Calculated properties

formula; symmetry; system; lab value; functional; remark; result
CaNb2O4; Pbcm; at 600 K; -; DFT (r2SCAN); -; "lattice component of thermal conductivity (κ_l) 12 W/(m·K); phonon thermal conductivity of the isotopically pure crystal 12 W/(m·K); lattice thermal conductivity at a grain size of 100 nm 8.5 W/(m·K); phononic thermal diffusivity 3.9 mm²/s; C_V per unit volume 3.05 MJ/(m³ K); heat-capacity-weighted anharmonic linewidth-to-frequency ratio in percent 1.3"
ScTaO4; Pnc2; at 300 K; -; DFT (r2SCAN); -; "κ_L,a 9.6 W/(m·K); b-axis lattice thermal conductivity 10 W/(m·K); c-axis phonon thermal conductivity k_ph 8.5 W/(m·K)"
GdAlO3 (gadolinium orthoaluminate); R-3c; T/K = 600; -; DFT (r2SCAN); -; "lattice component of thermal conductivity (κ_l) 3.5 W/(m·K); phonon thermal conductivity of the isotopically pure crystal 3.5 W/(m·K); lattice thermal conductivity at a grain size of 100 nm 3.2 W/(m·K); phononic thermal diffusivity 0.95 mm²/s; C_V per unit volume 3.69 MJ/(m³ K); heat-capacity-weighted anharmonic linewidth-to-frequency ratio in percent 6.7"
TaSe3 (tantalum triselenide); P21/m; T/K = 300; -; r2SCAN+rVV10; "metallic, and in good metals electrons carry most of the heat; the lattice part leaves out scattering by electrons, so may be too high"; "κ_L,a 2.8 W/(m·K); b-axis lattice thermal conductivity 13 W/(m·K); c-axis phonon thermal conductivity k_ph 2.6 W/(m·K)"
F5GaMg; C2221; T/K = 300; -; DFT (r2SCAN); -; "lattice component of thermal conductivity (κ_l) 6.0 W/(m·K); phonon thermal conductivity of the isotopically pure crystal 6.0 W/(m·K); lattice thermal conductivity at a grain size of 100 nm 4.1 W/(m·K); phononic thermal diffusivity 1.9 mm²/s; C_V per unit volume 3.06 MJ/(m³ K); heat-capacity-weighted anharmonic linewidth-to-frequency ratio in percent 2.0"
CaMg3O4; Cmmm; T/K = 300; -; DFT (r2SCAN); -; "κ_L,a 14 W/(m·K); b-axis lattice thermal conductivity 13 W/(m·K); c-axis phonon thermal conductivity k_ph 15 W/(m·K)"
β-hexaboron monoxide; -; T/K = 600; -; DFT (r2SCAN); -; "κ_L,a 74 W/(m·K); b-axis lattice thermal conductivity 53 W/(m·K); c-axis phonon thermal conductivity k_ph 55 W/(m·K)"
SrLaAsSe; R3m; at 600 K; -; r2SCAN+rVV10; -; "lattice component of thermal conductivity (κ_l) 4.0 W/(m·K); phonon thermal conductivity of the isotopically pure crystal 4.0 W/(m·K); lattice thermal conductivity at a grain size of 100 nm 3.2 W/(m·K); phononic thermal diffusivity 2.9 mm²/s; C_V per unit volume 1.36 MJ/(m³ K); heat-capacity-weighted anharmonic linewidth-to-frequency ratio in percent 1.7"
Ba2O5Y2; C2/m; T/K = 600; -; DFT (r2SCAN); -; "κ_L,a 2.5 W/(m·K); b-axis lattice thermal conductivity 2.7 W/(m·K); c-axis phonon thermal conductivity k_ph 2.0 W/(m·K)"
GaAs; P42/mnm; at 300 K; GaAs (F-43m): thermal conductivity 46 W/(m K) (high resistivity); r2SCAN+rVV10; -; "lattice component of thermal conductivity (κ_l) 22 W/(m·K); phonon thermal conductivity of the isotopically pure crystal 23 W/(m·K); lattice thermal conductivity at a grain size of 100 nm 10 W/(m·K); phononic thermal diffusivity 14 mm²/s; C_V per unit volume 1.62 MJ/(m³ K); heat-capacity-weighted anharmonic linewidth-to-frequency ratio in percent 0.65"
AlO3Sb; R-3; T/K = 600; -; r2SCAN+rVV10; -; "lattice component of thermal conductivity (κ_l) 12 W/(m·K); phonon thermal conductivity of the isotopically pure crystal 12 W/(m·K); lattice thermal conductivity at a grain size of 100 nm 6.2 W/(m·K); phononic thermal diffusivity 4.6 mm²/s; C_V per unit volume 2.70 MJ/(m³ K); heat-capacity-weighted anharmonic linewidth-to-frequency ratio in percent 2.5"
zircon-type samarium orthoarsenate; -; T/K = 300; -; DFT (r2SCAN); -; "lattice component of thermal conductivity (κ_l) 11 W/(m·K); phonon thermal conductivity of the isotopically pure crystal 11 W/(m·K); lattice thermal conductivity at a grain size of 100 nm 7.0 W/(m·K); phononic thermal diffusivity 4.9 mm²/s; C_V per unit volume 2.23 MJ/(m³ K); heat-capacity-weighted anharmonic linewidth-to-frequency ratio in percent 1.3"
NaAlW2O8 (sodium aluminum double tungstate); C2/c; T/K = 300; -; DFT (r2SCAN); -; "κ_L,a 2.6 W/(m·K); b-axis lattice thermal conductivity 1.8 W/(m·K); c-axis phonon thermal conductivity k_ph 1.1 W/(m·K)"
titanium(IV) oxide(B); -; T/K = 300; TiO2 (rutile, P42/mnm): thermal conductivity 8.8 W/(m K) (single crystal, in the basal plane, 313 K), thermal conductivity 12.6 W/(m K) (single crystal, along c, 313 K); DFT (r2SCAN); -; "κ_L,a 7.5 W/(m·K); b-axis lattice thermal conductivity 10 W/(m·K); c-axis phonon thermal conductivity k_ph 6.7 W/(m·K)"
ordered BeSnAs0.5P1.5; C2; T/K = 300; -; DFT (r2SCAN); -; "κ_L,a 27 W/(m·K); b-axis lattice thermal conductivity 27 W/(m·K); c-axis phonon thermal conductivity k_ph 29 W/(m·K)"
BaP3Pt2; P21/c; T/K = 300; -; DFT (r2SCAN); -; "κ_L,a 2.8 W/(m·K); b-axis lattice thermal conductivity 2.6 W/(m·K); c-axis phonon thermal conductivity k_ph 2.1 W/(m·K)"
ordered In0.5Al0.5Sb; P-4m2; T/K = 600; -; r2SCAN+rVV10; -; "κ_L,a 7.3 W/(m·K); b-axis lattice thermal conductivity 7.3 W/(m·K); c-axis phonon thermal conductivity k_ph 5.8 W/(m·K)"
CdI2-type cobaltous bromide; -; T/K = 300; -; r2SCAN+U+rVV10; -; "κ_L,a 4.9 W/(m·K); b-axis lattice thermal conductivity 4.9 W/(m·K); c-axis phonon thermal conductivity k_ph 0.82 W/(m·K)"
CaMg2O6Te; R3; T/K = 600; -; DFT (r2SCAN); -; "lattice component of thermal conductivity (κ_l) 3.5 W/(m·K); phonon thermal conductivity of the isotopically pure crystal 3.5 W/(m·K); lattice thermal conductivity at a grain size of 100 nm 2.8 W/(m·K); phononic thermal diffusivity 1.1 mm²/s; C_V per unit volume 3.27 MJ/(m³ K); heat-capacity-weighted anharmonic linewidth-to-frequency ratio in percent 3.9"
CaGeO8P2; C2/c; T/K = 600; -; DFT (r2SCAN); -; "lattice component of thermal conductivity (κ_l) 2.4 W/(m·K); phonon thermal conductivity of the isotopically pure crystal 2.4 W/(m·K); lattice thermal conductivity at a grain size of 100 nm 2.2 W/(m·K); phononic thermal diffusivity 0.78 mm²/s; C_V per unit volume 3.09 MJ/(m³ K); heat-capacity-weighted anharmonic linewidth-to-frequency ratio in percent 4.1"
NbO2 (niobium(IV) oxide); P-1; T/K = 600; -; DFT (r2SCAN); "metallic, and in good metals electrons carry most of the heat; the lattice part leaves out scattering by electrons, so may be too high"; "lattice component of thermal conductivity (κ_l) 3.7 W/(m·K); phonon thermal conductivity of the isotopically pure crystal 3.7 W/(m·K); lattice thermal conductivity at a grain size of 100 nm 3.0 W/(m·K); phononic thermal diffusivity 1.2 mm²/s; C_V per unit volume 3.01 MJ/(m³ K); heat-capacity-weighted anharmonic linewidth-to-frequency ratio in percent 4.4"
ReAlGe; I4mm; at 600 K; -; DFT (r2SCAN); -; "κ_L,a 10 W/(m·K); b-axis lattice thermal conductivity 10 W/(m·K); c-axis phonon thermal conductivity k_ph 8.5 W/(m·K)"
CoMnWO6; P-31c; at 600 K; -; r2SCAN+U; -; "lattice component of thermal conductivity (κ_l) 3.6 W/(m·K); phonon thermal conductivity of the isotopically pure crystal 3.6 W/(m·K); lattice thermal conductivity at a grain size of 100 nm 2.7 W/(m·K); phononic thermal diffusivity 1.0 mm²/s; C_V per unit volume 3.59 MJ/(m³ K); heat-capacity-weighted anharmonic linewidth-to-frequency ratio in percent 4.1"
stannite Cu2ZnGeS4; I-42m; at 600 K; -; DFT (r2SCAN); -; "lattice component of thermal conductivity (κ_l) 4.0 W/(m·K); phonon thermal conductivity of the isotopically pure crystal 4.0 W/(m·K); lattice thermal conductivity at a grain size of 100 nm 2.3 W/(m·K); phononic thermal diffusivity 1.8 mm²/s; C_V per unit volume 2.18 MJ/(m³ K); heat-capacity-weighted anharmonic linewidth-to-frequency ratio in percent 5.5"
Ba2Ge; Pnma; T/K = 600; -; DFT (r2SCAN); -; "lattice component of thermal conductivity (κ_l) 0.47 W/(m·K); phonon thermal conductivity of the isotopically pure crystal 0.47 W/(m·K); lattice thermal conductivity at a grain size of 100 nm 0.42 W/(m·K); phononic thermal diffusivity 0.44 mm²/s; C_V per unit volume 1.06 MJ/(m³ K); heat-capacity-weighted anharmonic linewidth-to-frequency ratio in percent 7.4"
6R-plumbous iodide; R-3m; T/K = 300; -; r2SCAN+rVV10; -; "lattice component of thermal conductivity (κ_l) 0.83 W/(m·K); phonon thermal conductivity of the isotopically pure crystal 0.83 W/(m·K); lattice thermal conductivity at a grain size of 100 nm 0.65 W/(m·K); phononic thermal diffusivity 0.87 mm²/s; C_V per unit volume 0.96 MJ/(m³ K); heat-capacity-weighted anharmonic linewidth-to-frequency ratio in percent 4.4"
Cr3O8Sr2; P-1; T/K = 300; -; r2SCAN+U; -; "lattice component of thermal conductivity (κ_l) 7.7 W/(m·K); phonon thermal conductivity of the isotopically pure crystal 7.7 W/(m·K); lattice thermal conductivity at a grain size of 100 nm 4.7 W/(m·K); phononic thermal diffusivity 3.1 mm²/s; C_V per unit volume 2.48 MJ/(m³ K); heat-capacity-weighted anharmonic linewidth-to-frequency ratio in percent 1.9"
AsCaLi; Pnma; T/K = 300; -; DFT (r2SCAN); -; "lattice component of thermal conductivity (κ_l) 5.4 W/(m·K); phonon thermal conductivity of the isotopically pure crystal 5.4 W/(m·K); lattice thermal conductivity at a grain size of 100 nm 4.0 W/(m·K); phononic thermal diffusivity 2.9 mm²/s; C_V per unit volume 1.83 MJ/(m³ K); heat-capacity-weighted anharmonic linewidth-to-frequency ratio in percent 1.4"
CrS2 (chromium disulfide); R3m; T/K = 600; -; r2SCAN+rVV10; -; "κ_L,a 33 W/(m·K); b-axis lattice thermal conductivity 33 W/(m·K); c-axis phonon thermal conductivity k_ph 1.6 W/(m·K)"
Mn2O14P4Sr; P-1; T/K = 600; -; r2SCAN+U; -; "κ_L,a 2.0 W/(m·K); b-axis lattice thermal conductivity 1.8 W/(m·K); c-axis phonon thermal conductivity k_ph 1.4 W/(m·K)"
As4Ca3Sr2; P21/c; T/K = 600; -; r2SCAN+rVV10; -; "lattice component of thermal conductivity (κ_l) 0.88 W/(m·K); phonon thermal conductivity of the isotopically pure crystal 0.88 W/(m·K); lattice thermal conductivity at a grain size of 100 nm 0.78 W/(m·K); phononic thermal diffusivity 0.57 mm²/s; C_V per unit volume 1.55 MJ/(m³ K); heat-capacity-weighted anharmonic linewidth-to-frequency ratio in percent 4.3"
BaCu3O4; Cmmm; T/K = 300; -; DFT (r2SCAN); -; "κ_L,a 7.4 W/(m·K); b-axis lattice thermal conductivity 6.5 W/(m·K); c-axis phonon thermal conductivity k_ph 2.8 W/(m·K)"